Calculated properties

According to r²SCAN, IrMo (P4/mmm) has a unscreened plasma energy of free electrons of 7.57 eV, a least unscreened plasma energy over polarisations of 7.06 eV, a lowest plasmon of 13.33 eV, a sunlight absorbed by an opaque piece of 33 %, a daylight through a 10 nm film of 11 % and a width of hyperbolic range of 0.00 eV.
At the r²SCAN level, La2NiAu3Sn4 (P-4m2) shows a unscreened plasma energy of free electrons of 4.33 eV, a least unscreened plasma energy over polarisations of 3.27 eV, a lowest plasmon of 12.24 eV, a plasmonic quality −ε1/ε2 at 633 nm of 0.12, a sunlight absorbed by an opaque piece of 42 % and a daylight through a 10 nm film of 27 %.
At the r²SCAN level, ZrAuZn (Immm) shows a unscreened plasma energy of free electrons of 5.11 eV, a least unscreened plasma energy over polarisations of 3.30 eV, a lowest plasmon of 13.92 eV, a plasmonic quality −ε1/ε2 at 633 nm of 0.26, a sunlight absorbed by an opaque piece of 38 % and a daylight through a 10 nm film of 22 %.
According to r²SCAN, Ga3AgCa3Si2 (P-62m) has a unscreened plasma energy of free electrons of 3.19 eV, a least unscreened plasma energy over polarisations of 3.11 eV, a lowest plasmon of 13.59 eV, a sunlight absorbed by an opaque piece of 43 %, a daylight through a 10 nm film of 14 % and a width of hyperbolic range of 0.00 eV.
According to r²SCAN, Ag5Pt (Cmmm) has a unscreened plasma energy of free electrons of 6.79 eV, a least unscreened plasma energy over polarisations of 6.41 eV, a plasmonic quality −ε1/ε2 at 633 nm of 1.0, a sunlight absorbed by an opaque piece of 26 %, a daylight through a 10 nm film of 38 % and a width of hyperbolic range of 0.00 eV.
At the r²SCAN level, Y3Ni7Al2 (R-3m) shows a unscreened plasma energy of free electrons of 3.54 eV, a least unscreened plasma energy over polarisations of 2.74 eV, a lowest plasmon of 13.65 eV, a plasmonic quality −ε1/ε2 at 633 nm of 0.54, a sunlight absorbed by an opaque piece of 38 % and a daylight through a 10 nm film of 30 %.
According to r²SCAN, Zn3Al2 (R-3m) has a unscreened plasma energy of free electrons of 9.70 eV, a least unscreened plasma energy over polarisations of 9.00 eV, a lowest plasmon of 14.04 eV, a plasmonic quality −ε1/ε2 at 633 nm of 1.2, a sunlight absorbed by an opaque piece of 14 % and a daylight through a 10 nm film of 10 %.
According to r²SCAN, Sn2Ga6Mg (C2/m) has a unscreened plasma energy of free electrons of 7.80 eV, a least unscreened plasma energy over polarisations of 7.21 eV, a lowest plasmon of 13.65 eV, a plasmonic quality −ε1/ε2 at 633 nm of 1.7, a sunlight absorbed by an opaque piece of 13 % and a daylight through a 10 nm film of 10 %.
At the r²SCAN level, Zn3Au2 (P-3m1) shows a unscreened plasma energy of free electrons of 7.73 eV, a least unscreened plasma energy over polarisations of 7.25 eV, a lowest plasmon of 10.65 eV, a plasmonic quality −ε1/ε2 at 633 nm of 0.36, a sunlight absorbed by an opaque piece of 27 % and a daylight through a 10 nm film of 25 %.
At the r²SCAN level, Al2Au4Ti3 (P-3m1) shows a unscreened plasma energy of free electrons of 3.18 eV, a least unscreened plasma energy over polarisations of 3.05 eV, a lowest plasmon of 12.83 eV, a sunlight absorbed by an opaque piece of 45 %, a daylight through a 10 nm film of 25 % and a width of hyperbolic range of 0.00 eV.
At the r²SCAN level, AuPt4Fe (P4/mmm) shows a unscreened plasma energy of free electrons of 6.85 eV, a least unscreened plasma energy over polarisations of 4.76 eV, a plasmonic quality −ε1/ε2 at 633 nm of 0.60, a sunlight absorbed by an opaque piece of 28 %, a daylight through a 10 nm film of 19 % and a width of hyperbolic range of 0.00 eV.
At the r2SCAN+rVV10 level, Bi2Sc6Sb3Te (C2/m) shows a unscreened plasma energy of free electrons of 3.10 eV, a least unscreened plasma energy over polarisations of 3.00 eV, a lowest plasmon of 15.76 eV, a sunlight absorbed by an opaque piece of 57 %, a daylight through a 10 nm film of 29 % and a width of hyperbolic range of 0.00 eV.
At the r²SCAN level, Ti10Al3Sb3 (P-62m) shows a unscreened plasma energy of free electrons of 2.19 eV, a least unscreened plasma energy over polarisations of 1.82 eV, a lowest plasmon of 17.31 eV, a plasmonic quality −ε1/ε2 at 633 nm of 0.19, a sunlight absorbed by an opaque piece of 45 % and a daylight through a 10 nm film of 28 %.
At the r²SCAN level, Ga5ZnIr6 (Immm) shows a unscreened plasma energy of free electrons of 5.14 eV, a lowest plasmon of 19.88 eV, a sunlight absorbed by an opaque piece of 47 %, a daylight through a 10 nm film of 28 %, a width of hyperbolic range of 0.00 eV and a mean interband ε2 from 800 to 2500 nm of 20.
According to r²SCAN, CrB-type AlZr has a unscreened plasma energy of free electrons of 4.47 eV, a least unscreened plasma energy over polarisations of 3.31 eV, a lowest plasmon of 16.28 eV, a sunlight absorbed by an opaque piece of 48 %, a daylight through a 10 nm film of 30 % and a width of hyperbolic range of 0.00 eV.
At the r²SCAN level, MnZnN (R3m) shows a unscreened plasma energy of free electrons of 3.24 eV, a lowest plasmon of 11.36 eV, a sunlight absorbed by an opaque piece of 52 %, a daylight through a 10 nm film of 29 % and a mean interband ε2 from 800 to 2500 nm of 21.